Simulation summary

Ga2SnO4 (Ama2) by r²SCAN -> mean vibrational wavenumber of the Ga sublattice 249 cm-1, mean vibrational wavenumber of the Sn sublattice 122 cm-1, mean vibrational wavenumber of the O sublattice 445 cm-1
C7H6N4S (P-1) by r2SCAN+rVV10 -> mean vibrational wavenumber of the C sublattice 839 cm-1, mean vibrational wavenumber of the H sublattice 1636 cm-1, mean vibrational wavenumber of the N sublattice 660 cm-1, mean vibrational wavenumber of the S sublattice 337 cm-1
BaMg2BiSb (P3m1) by r2SCAN+rVV10 -> mean vibrational wavenumber of the Ba sublattice 81 cm-1, mean vibrational wavenumber of the Mg sublattice 205 cm-1, mean vibrational wavenumber of the Bi sublattice 75 cm-1, mean vibrational wavenumber of the Sb sublattice 101 cm-1
lead rhenium oxide (PbRe2O8) (P31m, #157) by r²SCAN -> mean vibrational wavenumber of the Pb sublattice 65 cm-1, mean vibrational wavenumber of the Re sublattice 192 cm-1, mean vibrational wavenumber of the O sublattice 451 cm-1
BiAl2Se4 (P4/nnc) by r2SCAN+rVV10 -> mean vibrational wavenumber of the Bi sublattice 74 cm-1, mean vibrational wavenumber of the Al sublattice 310 cm-1, mean vibrational wavenumber of the Se sublattice 143 cm-1
SnB4S7 (Pmn21) by r²SCAN -> mean vibrational wavenumber of the Sn sublattice 87 cm-1, mean vibrational wavenumber of the B sublattice 590 cm-1, mean vibrational wavenumber of the S sublattice 309 cm-1
LaFeO3 perovskite (Pnma, #62) by r2SCAN+U -> mean vibrational wavenumber of the La sublattice 127 cm-1, mean vibrational wavenumber of the Fe sublattice 258 cm-1, mean vibrational wavenumber of the O sublattice 381 cm-1
GdNiSb (F-43m) by r²SCAN -> mean vibrational wavenumber of the Gd sublattice 120 cm-1, mean vibrational wavenumber of the Ni sublattice 146 cm-1, mean vibrational wavenumber of the Sb sublattice 133 cm-1
Ni-Ga compound NiGa5 (I4/mcm, #140) by r²SCAN -> mean vibrational wavenumber of the Ni sublattice 169 cm-1, mean vibrational wavenumber of the Ga sublattice 132 cm-1
mariinskite (BeCr2O4) by r2SCAN+U -> mean vibrational wavenumber of the Be sublattice 670 cm-1, mean vibrational wavenumber of the Cr sublattice 324 cm-1, mean vibrational wavenumber of the O sublattice 520 cm-1
nickel iron tantalum oxide (Ni2FeTaO6) (R3, #146) by r2SCAN+U -> mean vibrational wavenumber of the Ni sublattice 222 cm-1, mean vibrational wavenumber of the Fe sublattice 246 cm-1, mean vibrational wavenumber of the Ta sublattice 170 cm-1, mean vibrational wavenumber of the O sublattice 452 cm-1
TaO2I (Cmcm, #63) by r2SCAN+rVV10 -> mean vibrational wavenumber of the Ta sublattice 174 cm-1, mean vibrational wavenumber of the O sublattice 453 cm-1, mean vibrational wavenumber of the I sublattice 97 cm-1
Ba2Ag(BO3)2 (C2/m) by r²SCAN -> mean vibrational wavenumber of the Ag sublattice 148 cm-1, mean vibrational wavenumber of the Ba sublattice 100 cm-1, mean vibrational wavenumber of the B sublattice 868 cm-1, mean vibrational wavenumber of the O sublattice 439 cm-1
BaCo2Ge2 (I4/mmm) by r²SCAN -> mean vibrational wavenumber of the Ba sublattice 87 cm-1, mean vibrational wavenumber of the Co sublattice 190 cm-1, mean vibrational wavenumber of the Ge sublattice 170 cm-1
Nd2Pt2O7 (Fd-3m) by r²SCAN -> mean vibrational wavenumber of the Nd sublattice 141 cm-1, mean vibrational wavenumber of the Pt sublattice 193 cm-1, mean vibrational wavenumber of the O sublattice 462 cm-1